Calculated properties

Q: What does r²SCAN give for a dilute Cr solute in SrRuO3 in I4/mcm (remark: it replaces Ru; with a chemical potential of -1.12 eV for the replaced atom)?
A: The heat of solution with respect to the pure elemental solute is -4.75 eV.

Task: estimate the PBEsol result for Ba4SSe3 in R-3m (on the lattice of Pb4SSe3).
Answer: lowest zone-center optical phonon frequency (negative if imaginary) 73.58 1/cm

Q: What does PET-OMAD-S (machine-learned potential) give for tetragonal CaPtBN in P4/nmm (remark: without LO-TO splitting)?
A: The highest Γ-point phonon frequency is 1302 1/cm.

Q: What does r²SCAN give for monoclinic LuWN3 in P21/m?
A: The average electron effective mass is 0.45 m₀.

Task: estimate the r²SCAN result for tetragonal NaBeAsO4 in I-4.
Answer: average Bader charge of Na 0.90 e, average Bader charge of Be 1.77 e, average Bader charge of As 2.88 e and average Bader charge of O -1.39 e

Task: estimate the PBEsol result for orthorhombic BaCaGa4O8 in Imm2 (at p = 20 GPa).
Answer: lowest zone-center optical phonon frequency (negative if imaginary) 95.84 1/cm, average high-frequency dielectric constant 3.758 and isotropically averaged refractive index n(λ → ∞) 1.938

Q: What does r²SCAN+rVV10 give for cubic BeS(110)/orthorhombic K2PtS2(011)?
A: The work of separation W_sep is 0.290 J/m^2, the shortest nearest-neighbour distance across the interface is 3.15 Å and the interfacial dipole is 0.767 eV.

Q: What does optB88-vdW give for a cadmium atom occupying a magnesium lattice site in tetragonal Mg2YPd5 in I4/mmm (1-in-8 replacement) (remark: doubtful: it includes the strain energy of another functional's geometry)?
A: The ΔE_sub is 0.7 eV.

Q: What does r²SCAN give for the Pt 4f core level of triclinic Ni7PtSi8 in P-1 (reference: platinum, in space group 225)?
A: The binding energy EB (EF = 0) is 73.21 eV, the chemical shift of the core level is 2.14 eV, the initial-state core-level shift is 1.34 eV and the final-state contribution to the core-level shift is 0.80 eV.

Q: What does r²SCAN+rVV10 give for Pnma Co2Si(100) on Pnma Ca3SiO(110)?
A: The shortest nearest-neighbour distance across the interface is 2.38 Å and the interfacial dipole is 1.66 eV.

Task: estimate the r²SCAN result for Ca3Fe2Pd2As4 in C2/m.
Answer: formation enthalpy -0.8 eV atom⁻¹

Task: estimate the r²SCAN result for non-crystalline aluminum hafnium oxynitride (Al0.59Hf0.41O1.117N0.392) (remark: a learned potential made the glass).
Answer: static relative permittivity εr 14.848